DFT results

B1 silver chloride, +3% (110) biaxial strain, out-of-plane dimension fixed by PET-OMAD-S (machine-learned potential) -> strain energy per atom 12.02 meV per atom, average in-plane normal stress (+ tensile, − compressive) 2.911 GPa
Sr4SeS3 (Pm-3m) by PBE (remark: doubtful: it includes the strain energy of another functional's geometry) -> formation energy -2.09 eV atom⁻¹
V<sub>3</sub>Zn<sub>2</sub>Ga<sub>2</sub>Al<sub>5</sub> (#139) by r2SCAN (remark: the magnetic order is undecided) -> maximum local magnetic moment 0.97 Bohr magnetons, magnetization 0.14 T, modulus of the electron spin polarization P(E<sub>F</sub>) 88 %, energetic preference for ferromagnetism over the lowest-lying alternative ordering 4 meV per magnetic atom
Au3ScO6 (P-3m1) by r2SCAN+rVV10 -> average volume per atom 13.4 Å3/atom
KCaP (#62) by an estimate of Eu²⁺'s light (r2SCAN+U ΔSCF and a learned potential's force constants) -> estimated Stokes shift of the Eu²⁺ emission 0.26 eV, predicted full width at half maximum of Eu²⁺ emission at 300 K 201 meV
BaZnTh<sub>2</sub>N<sub>4</sub> (#164) by r2SCAN+rVV10 -> volumetric mass density 7.94 g/cc, decomposition energy ΔE<sub>d</sub> (compound minus competing phases) 60 meV per atom, cohesive energy (E<sub>coh</sub>) 5.80 eV atom⁻¹
Ca<sub>3</sub>AsCl<sub>3</sub> (#221) by derived from G0W0 from HSE06 -> G0W0 correction to the HSE06 band gap 1.37 eV
LaRhH<sub>6</sub> (#216) by r2SCAN -> volumetric mass density 4.43 g/cc, cohesive energy (E<sub>coh</sub>) 3.43 eV atom⁻¹
lutetium oxyfluoride (LuOF) (#166) by HSE06 -> calculated minimum direct energy gap 6.58 eV
PdNb<sub>2</sub>S<sub>6</sub> (#12) by r2SCAN+rVV10 -> current spin polarization (I<sub>maj</sub> − I<sub>min</sub>)/(I<sub>maj</sub> + I<sub>min</sub>) 0.0 %, root mean square Fermi velocity 3.59 10⁵ m/s, minimum plasma frequency over all directions 0.24 eV, ρλ 71.2 10⁻¹⁶ Ω m², ρ<sub>0λ</sub> along the optimal transport axis 28.3 10⁻¹⁶ Ω m², ħω_p (max) 2.67 eV
vanadium ditelluride (VTe<sub>2</sub>) (#160) by r2SCAN -> calculated minimum direct energy gap 0.46 eV
palladium(II) chloride (PdCl<sub>2</sub>) (#12) by HSE06 with spin-orbit coupling -> calculated VBM–CBM gap 2.17 eV